DFT results

amorphous In2O3, V on In's site / HSE (remark: this method failed its lab check; a learned potential made the glass) / σ of ε(+2/+1) − E_VBM over sites: 0.39 eV
amorphous ZrO2, Na on Zr's site / HSE (remark: this method failed its lab check; a learned potential made the glass) / σ of ε(-1/-2) − E_VBM over sites: 0.19 eV / σ of ε(-2/-3) − E_VBM over sites: 0.13 eV / σ of ε(-1/-3) − E_VBM over sites: 0.12 eV
a-Al0.4286N0.1429O0.4286, interstitial lithium (Li(i)) / HSE (remark: this method failed its lab check in oxides; a learned potential made the glass; often metastable; the carrier often lies away from the defect) / σ of ε(+1/0) − E_VBM over sites: 0.49 eV
a-Hf0.1818Si0.1818N0.1818O0.4545, lead replacing hafnium (Pb(Hf)) / HSE (remark: this method failed its lab check in oxides; a learned potential made the glass) / σ of ε(0/-1) − E_VBM over sites: 0.37 eV / σ of ε(-1/-2) − E_VBM over sites: 0.39 eV / σ of ε(0/-2) − E_VBM over sites: 0.30 eV
amorphous WO3, Cl on O's site / HSE (remark: this method failed its lab check; a learned potential made the glass) / σ of ε(+1/0) − E_VBM over sites: 0.17 eV
a-Si0.4N0.4O0.2, gold replacing silicon (Au(Si)) / HSE (remark: this method failed its lab check in oxides; a learned potential made the glass; the carrier often lies away from the defect) / σ of ε(0/-1) − E_VBM over sites: 0.46 eV
a-Zn0.2Sn0.2O0.6, nitrogen replacing oxygen (N(O)) / HSE (remark: this method failed its lab check; a learned potential made the glass) / σ of ε(+1/0) − E_VBM over sites: 0.52 eV / σ of ε(0/-1) − E_VBM over sites: 0.19 eV / σ of ε(+1/-1) − E_VBM over sites: 0.28 eV
a-Ga0.4O0.6, germanium replacing gallium (Ge(Ga)) / HSE (remark: this method failed its lab check; a learned potential made the glass; often metastable) / σ of ε(+1/0) − E_VBM over sites: 0.33 eV
a-In0.1429Ga0.1429Zn0.1429O0.5714, antimony replacing indium (Sb(In)) / HSE (remark: this method failed its lab check; a learned potential made the glass; often metastable) / σ of ε(+2/+1) − E_VBM over sites: 0.38 eV
amorphous HfO2, Cr on Hf's site / HSE (remark: this method failed its lab check; a learned potential made the glass) / σ of ε(+1/0) − E_VBM over sites: 0.37 eV / σ of ε(0/-1) − E_VBM over sites: 0.19 eV / σ of ε(-1/-2) − E_VBM over sites: 0.14 eV / σ of ε(+1/-1) − E_VBM over sites: 0.16 eV
a-Te0.3333O0.6667, hydrogen replacing oxygen (H(O)) / HSE (remark: this method failed its lab check; a learned potential made the glass) / σ of ε(+1/0) − E_VBM over sites: 0.23 eV / σ of ε(0/-1) − E_VBM over sites: 0.52 eV / σ of ε(+1/-1) − E_VBM over sites: 0.31 eV
amorphous HfSiO4, P on Si's site / HSE (remark: this method failed its lab check; a learned potential made the glass) / σ of ε(+1/0) − E_VBM over sites: 0.19 eV / σ of ε(0/-1) − E_VBM over sites: 0.65 eV / σ of ε(+1/-1) − E_VBM over sites: 0.33 eV